First-principles data

PBEsol+DMFT gives PtCoNiCu3 [Cm] a Sommerfeld constant of 86.94 mJ/(mol K²).
r2SCAN, quasi-harmonic to first order, at constant pressure, with the electrons' part, if any predicts that orthorhombic Ca2HfO4 [Pbam] has a r2SCAN isobaric heat capacity at room temperature of 142.1 J/(mol K).
PET-OMat, harmonic, at constant volume, on a structure that the potential relaxed and DFT didn't predicts that PtAu2ZrO5 [Pmn21] has a lattice specific heat Cv at 298 K (harmonic phonons, ML potential) of 179.1 J/(mol K).
DFT (r2SCAN) gives tetragonal PrCuAl3 [I4mm] a constant-volume heat capacity (Cv, 50 K) of 25.5 J/(mol K), a constant-volume heat capacity (Cv, 100 K) of 65.5 J/(mol K), a constant-volume heat capacity (Cv, 200 K) of 102.0 J/(mol K), a constant-volume heat capacity (Cv, 298 K) of 113.5 J/(mol K), a constant-volume heat capacity (Cv, 600 K) of 122.0 J/(mol K) and a constant-volume heat capacity (Cv, 1000 K) of 123.5 J/(mol K).
r2SCAN, quasi-harmonic to first order, at constant pressure, with the electrons' part, if any predicts that rhombohedral Hf8In4N5 [R-3m] has a r2SCAN isobaric heat capacity at room temperature of 379 J/(mol K).
DFT (r2SCAN) gives hexagonal PrCrGe3 [P6_3/mmc] a distance to the convex hull of 46 meV/atom, a N(EF) of 0.24 per eV per atom, an unrenormalized Sommerfeld coefficient γ0 of 2.90 mJ/(mol K²), a density of 7.00 g/cm3 and a net magnetic moment excluding 4f moments of 0.00 μB per formula unit.
r2SCAN, harmonic gives orthorhombic BaMgF4 [Cmc2_1] an upper-to-lower edge frequency ratio of the lowest phonon band gap (r2SCAN, 1 if no gap) of 1.02, a zero-point vibrational energy (ZPVE) from the r2SCAN meta-GGA of 46.9 meV/atom and a S_vib(298 K, r2SCAN) of 157.2 J/(mol K).
PET-OMAD-S (machine-learned potential) predicts that orthorhombic Sc3S [Cmcm] has a min. optical phonon freq. at Γ (imag. as negative) of 119.7 1/cm, an αV/3 (300 K) of 12.11 ppm/K, a mean Gruneisen parameter ⟨γ⟩ (300 K) of 1.342, a Cp (300 K) of 93.52 J/(mol K) and a S at 298.15 K of 114.72 J/(mol K).
DFT (r2SCAN) gives tetragonal SrAu2ZnSn [I-4m2] a distance to the convex hull of 39 meV/atom, an atomization energy per atom of 3.23 eV per atom, a N(EF) of 0.46 per eV per atom, an unrenormalized Sommerfeld coefficient γ0 of 5.45 mJ/(mol K²), a density of 9.54 g/cm3 and a formation energy with SOC of -0.567 eV per atom.
PBEsol+DMFT predicts that triclinic NaLiNi2O4 [P-1] has a Sommerfeld constant of 41.184 mJ/(mol K²).
r2SCAN+rVV10, harmonic, at constant volume predicts that orthorhombic La3ZnSi2 [Pnma] has a harmonic heat capacity at 298 K by r2SCAN of 142.8 J/(mol K).
DFT (r2SCAN) predicts that Cu-doped Pd5In3 (Cu on 4/20 Pd sites) has a volume change relative to the constituent elements of -12.15 %, a formation energy (E_form) of -0.4818 eV/atom and a signed distance to the convex hull of competing phases (negative if stable) of 0.0274 eV/atom.